DFT results

| Crystal | Symmetry | Theory | Result |
|---|---|---|---|
| cubic V$_4$Fe$_4$Bi$_3$Sb | P-43m, no. 215 | PBEsol | conventional cell volume (12 atoms) 197.4 Å³; volume per atom 16.45 Å³ |
| monoclinic BiO$_2$ | C2/c, no. 15 | r2SCAN+rVV10 | conventional cell volume 335.8 Å³; number of atoms in the cell 24; volume per atom 13.99 Å³ |
| monoclinic IrAsS$_3$ | P2$_1$/c, no. 14 | r2SCAN+rVV10 | conventional cell volume 414.8 Å³; number of atoms in the cell 20; volume per atom 20.74 Å³ |
| monoclinic La$_6$As$_3$PSe$_2$ | C2/m, no. 12 | PBEsol | conventional cell volume 667.6 Å³; number of atoms in the cell 24 |
| Ra2ZnIrO6 | Fm-3m, No. 225 | r²SCAN | conventional cell volume 554.4 Å³; number of atoms in the cell 40 |
| orthorhombic PbCd$_2$S$_3$ | Imm2, no. 44 | PBE | conventional cell volume 353.3 Å³; number of atoms in the cell 12 |
| rock salt RbI | - | r²SCAN | conventional cell volume (Z = 4) 405.9 Å³ |
| cubic Na3Sb | Fm-3m | PBEsol | conventional cell volume (Z = 4) 415.0 Å³ |
| monoclinic Sn$_3$Se$_2$I$_2$ | C2/m, no. 12 | r2SCAN+rVV10 | conventional cell volume 478.2 Å³; number of atoms in the cell 14 |
| LiLuO2 | P2/m | HSE06 | conventional cell volume (Z = 2) 100.7 Å³ |
| cubic AlGa$_3$Sb$_4$ | P-43m, no. 215 | revPBE | conventional cell volume 250.2 Å³; number of formula units Z 1 |
| Hf5Co4Zn | P4/mmm | MACE-MPA-0 (machine-learned potential) | conventional cell volume (10 atoms) 161.1 Å³ |
| tetragonal Ba$_4$YBi$_2$SbO$_{12}$ | P4/mmm, no. 123 | r²SCAN | conventional cell volume (20 atoms) 317.0 Å³ |
| rutile RhO$_2$ | - | PBEsol | conventional cell volume 61.38 Å³; number of formula units Z 2 |
| orthorhombic TaAgInSn | Pmmm, no. 47 | vdW-DF-cx | conventional cell volume 77.57 Å³; number of formula units Z 1 |
| zinc blende CdSe | F-43m, no. 216 | r2SCAN0 | conventional cell volume (8 atoms) 228.2 Å³ |
| AlB2-type LuB$_2$ | P6/mmm, no. 191 | PBEsol | conventional cell volume (Z = 1) 32.59 Å³ |
| Ir2GaAl | P4/mmm | PET-OMAD-S (machine-learned potential) | conventional cell volume (4 atoms) 54.20 Å³ |
| orthorhombic LaSc$_6$AlN$_8$ | Pmm2, no. 25 | MACE-MPA-0 (machine-learned potential) | conventional cell volume 193.6 Å³; number of atoms in the cell 16 |
| K2Ge2O5 | Cc | r2SCAN+rVV10 | conventional cell volume 1237 Å³; number of atoms in the cell 72; volume per atom 17.18 Å³ |
| anticotunnite Li$_2$O | - | vdW-DF2 | conventional cell volume 100.0 Å³; number of atoms in the cell 12 |
| YAu4Sn | P6/mmm | PET-OMat-S (machine-learned potential) | conventional cell volume 127.3 Å³; number of formula units Z 1 |
| tetragonal Au$_3$Ag$_2$ | I4/mmm, no. 139 | EAM (force field) | conventional cell volume 168.2 Å³; number of formula units Z 2; volume per atom 16.82 Å³ |
| BeAl2O4 | Fd-3m | HSE06 | conventional cell volume (Z = 8) 453.0 Å³; volume per atom 8.090 Å³ |